Calculated properties

With HSE06 hybrid DFT, we obtain for trigonal mercury cadmium sulfide Hg5CdS6 (P31m) a cell volume V of 310.8 Å³ and a number of formula units Z of 1.
With r2SCAN meta-GGA, we obtain for Ba3InO (Pm-3m) a cell volume V (5 atoms) of 167.5 Å³ and a volume per atom of 33.49 Å³.
Calculations on ullmannite (NiSbS) with PET-OMat-S (machine-learned potential) yield a cell volume V of 210.3 Å³ and a number of formula units Z of 4.
Calculations on triclinic TaAgSb2S6 (P-1) with r2SCAN+rVV10 yield a cell volume V of 470.2 Å³ and a number of atoms in the cell of 20.
With DFT-LDA, we obtain for hexagonal zinc sulfide ZnS (P6_3/mmc) a cell volume V of 63.12 Å³ and a number of formula units Z of 2.
Calculations on hexagonal TiZnO3 with HSE06 hybrid DFT yield a cell volume V (hexagonal axes, 30 atoms) of 309.4 Å³ and a volume per atom of 10.31 Å³.
Calculations on orthorhombic intermetallic Mg8Ag (Cmcm) with r2SCAN meta-GGA yield a cell volume V (36 atoms) of 765.0 Å³.
With r2SCAN+rVV10, we obtain for orthorhombic silver indium tin sulfide AgInSnS4 (Imma) a cell volume V of 625.2 Å³, a number of formula units Z of 4 and a volume per atom of 22.33 Å³.